First-principles data

r2SCAN gives Cd4Al6PoO12 (I-43m) a shortest Al–O distance of 1.76 Å, a shortest Cd–O distance of 2.21 Å and a shortest Cd–Po distance of 2.87 Å.

r²SCAN+U predicts that Sr2MgFeO6 (#225) has a shortest Fe–O distance of 1.84 Å, a shortest Mg–O distance of 2.03 Å and a shortest Sr–O distance of 2.74 Å.

r2SCAN predicts that NaAm2S3 (#71) has a shortest Am–S distance of 2.83 Å and a shortest Na–S distance of 2.85 Å.

r²SCAN+rVV10 predicts that CuAu2Br6 (#14) has a shortest Cu–Br distance of 2.41 Å and a shortest Au–Br distance of 2.53 Å.

r²SCAN+U gives NaTl2Cr3F12 (#12) a shortest Cr–F distance of 1.87 Å, a shortest Na–F distance of 2.40 Å and a shortest Tl–F distance of 2.52 Å.

r2SCAN gives SrZn5Ga7 (Imm2) a Zn–Zn nearest-neighbor distance of 2.64 Å, a Ga–Ga nearest-neighbor distance of 2.65 Å, a shortest Zn–Ga distance of 2.67 Å and a shortest Sr–Ga distance of 3.21 Å.

r²SCAN+rVV10 predicts that Ag9O2F14 (P1) has a shortest Ag–O distance of 2.05 Å and a shortest Ag–F distance of 2.07 Å.

r²SCAN+rVV10 gives Ag4HfTe4 (#121) a shortest Ag–Te distance of 2.75 Å and a shortest Hf–Te distance of 2.77 Å.

r²SCAN+U gives Li8PuO6 (#148) a shortest Li–O distance of 1.88 Å and a shortest Pu–O distance of 2.24 Å.

r2SCAN gives ScHfIrPd (#216) a shortest Hf–Ir distance of 2.83 Å, a shortest Sc–Ir distance of 2.83 Å and a shortest Sc–Pd distance of 2.83 Å.

r2SCAN predicts that Ti4V3Cr5 (#38) has a Cr–Cr nearest-neighbor distance of 2.36 Å, a shortest V–Cr distance of 2.39 Å and a shortest Ti–Cr distance of 2.82 Å.

r²SCAN+rVV10 gives C16H14Cr2O4Se (#15) a shortest H–C distance of 1.08 Å, a shortest C–O distance of 1.16 Å, a C–C nearest-neighbor distance of 1.42 Å, a shortest Cr–C distance of 1.82 Å and a shortest Cr–Se distance of 2.18 Å.

r²SCAN+rVV10 predicts that Ba8AuN2 (#15) has a shortest Ba–N distance of 2.44 Å and a shortest Ba–Au distance of 3.33 Å.

r2SCAN gives La5InGa4 (#123) a shortest La–Ga distance of 3.26 Å and a shortest La–In distance of 3.42 Å.

r2SCAN predicts that CsV(PO4)2 (#12) has a shortest P–O distance of 1.48 Å, a shortest V–O distance of 1.82 Å and a shortest Cs–O distance of 3.10 Å.

r²SCAN+rVV10 gives C19H14O3 (#2) a shortest C–H distance of 1.08 Å, a shortest C–O distance of 1.22 Å and a C–C nearest-neighbor distance of 1.37 Å.